Computed values

C₂H₈ClNOGe (P1̄, no. 2); HSE06+D3; maximum first-shell bond length around hydrogen 1.514 Å
C₁₁H₂₀N₂O₃ (P1, no. 1), at a pressure of 4 GPa; r²SCAN+D3(BJ); maximum first-shell bond length around hydrogen 1.096 Å; volume change -15.22 %